Calculations on orthorhombic Ni₄B₃ with PET-OMATPES (a learned potential that was trained on r2SCAN), at its own relaxed structure and not DFT's yield a unit cell volume of 229.3 Å³ and a number of formula units Z of 4.
With r2SCAN+U+rVV10, we obtain for LaFeSnO5 (space group P-1) a unit cell volume (Z = 2) of 217.1 Å³ and a volume per atom of 13.57 Å³.